Simulation summary

| compound | space group | functional | electronic dielectric constant | refractive index n | optical anisotropy Δn | below-bandgap Fresnel reflectance | electronic polarizability α_e [Å³ per formula unit] |
|---|---|---|---|---|---|---|---|
| Sm2Tc2O7 | Fd-3m | HSE06 | 5.31 | 2.31 | 0.000 | 0.156 | 19.6 |
| Ga2I3 | P21/c | HSE06 | 5.22 | 2.29 | 0.071 | 0.153 | 25.6 |